Calculations on AgBr5Ca2 [#15] with PET-OMat-S (machine-learned potential) yield a cell volume V of 922.3 Å³ and a number of formula units Z of 4.
Calculations on AsIn3S6 [#5] with r²SCAN+rVV10 yield a unit cell volume (Z = 4) of 883.2 Å³ and a volume per atom of 22.08 Å³.
With LDA, we obtain for zinc-blende AlP [#216] a unit-cell volume of 161.8 Å³ and a number of atoms in the cell of 8.
With GGA-PBEsol, we obtain for Ga4AsN3 [P-43m] a unit cell volume of 110.5 Å³ and a number of atoms in the cell of 8.
With r²SCAN, we obtain for BeFe3Ti2 [#194] a cell volume of 147.8 Å³ and a number of formula units Z of 2.
Calculations on In2Ga2PSb3 [Amm2] with vdW-DF-cx yield a unit-cell volume of 482.5 Å³, a number of formula units Z of 2 and a volume per atom of 30.16 Å³.
With SevenNet-l3i5 (machine-learned potential), we obtain for ZnSn2GeO4 [Cm] a unit-cell volume (16 atoms) of 301.1 Å³.
With PET-OMat-S (machine-learned potential), we obtain for MgO2Sc6Zn [#225] a cell volume V (40 atoms) of 699.2 Å³.
With r²SCAN, we obtain for Al2BiLiO6 [#146] a cell volume (hexagonal axes) of 298.3 Å³, a number of formula units Z of 3 and a volume per atom of 9.942 Å³.
With GGA-PBEsol, we obtain for Cl8Cs3KPd2 [#69] a conventional cell volume of 1914 Å³ and a number of atoms in the cell of 56.
With GGA-PBEsol, we obtain for Mn3Co2Ge3 [P63/mcm] a cell volume (Z = 2) of 199.0 Å³.
Calculations on B4Fe3Ti [#6] with GGA-PBE yield a unit-cell volume of 69.58 Å³, a number of formula units Z of 1 and a volume per atom of 8.697 Å³.
Calculations on Sc2Si3 [Fdd2] with GGA-PBEsol yield a unit cell volume of 645.5 Å³ and a number of formula units Z of 8.
With r²SCAN, we obtain for quadruple perovskite AgCu3O12V4 a unit-cell volume of 380.8 Å³, a number of atoms in the cell of 40 and a volume per atom of 9.519 Å³.
With r²SCAN, we obtain for Y4O(NO3)(OH)9 [P21] a cell volume (Z = 2) of 545.9 Å³.
Calculations on Cd9ZnHg2S12 [Cm] with GGA-PBEsol yield a unit-cell volume of 1171 Å³ and a number of atoms in the cell of 48.
With r²SCAN, we obtain for K2NiF4-type La2NiO4 a volume of the conventional unit cell (Z = 2) of 187.7 Å³ and a volume per atom of 13.41 Å³.
With r²SCAN+rVV10, we obtain for AlB2-type TaB2 [P6/mmm] a unit cell volume of 27.34 Å³ and a number of formula units Z of 1.
Calculations on VCl2 [C2/m] with r²SCAN+D3(BJ) yield a conventional cell volume of 126.7 Å³, a number of formula units Z of 2 and a volume per atom of 21.11 Å³.
With GGA-PBEsol, we obtain for KSSe3SiY [#4] a cell volume (14 atoms) of 369.0 Å³ and a volume per atom of 26.36 Å³.
Calculations on NaInClBr [P4mm] with MACE-MPA-0 (machine-learned potential) yield a unit cell volume (4 atoms) of 125.2 Å³ and a volume per atom of 31.31 Å³.
With PBE+D3, we obtain for TeZn [#181] a unit cell volume of 152.7 Å³, a number of atoms in the cell of 6 and a volume per atom of 25.45 Å³.
Calculations on Be6Mn3Nb4 [#166] with r²SCAN yield a conventional cell volume (hexagonal axes, Z = 3) of 485.2 Å³.
With LDA, we obtain for YCd3 [Fm-3m] a cell volume V of 333.9 Å³ and a number of formula units Z of 4.
Calculations on LiNbO3-type LiO3Ta with r²SCAN+rVV10 yield a unit cell volume (hexagonal axes, Z = 6) of 312.0 Å³.
Calculations on Ir4Rh [#87] with GGA-PBEsol yield a cell volume (Z = 2) of 139.3 Å³ and a volume per atom of 13.93 Å³.
With r²SCAN, we obtain for Al10Mn2Zr [#63] a volume of the unit cell of 803.9 Å³ and a number of atoms in the cell of 52.
Calculations on AlHf4N3 [#194] with r²SCAN yield a cell volume (Z = 2) of 217.4 Å³.
With HSE06+D3, we obtain for Br2S2Zr [#12] a conventional cell volume of 543.7 Å³, a number of atoms in the cell of 20 and a volume per atom of 27.18 Å³.
Calculations on Co3Ga2Zr [#164] with r²SCAN yield a volume of the unit cell (Z = 2) of 158.8 Å³.
Calculations on CoRhSn4 [#15] with r²SCAN yield a cell volume (Z = 4) of 510.0 Å³ and a volume per atom of 21.25 Å³.
Calculations on AgCl2Rb [#164] with PW91 yield a volume of the unit cell of 113.2 Å³ and a number of atoms in the cell of 4.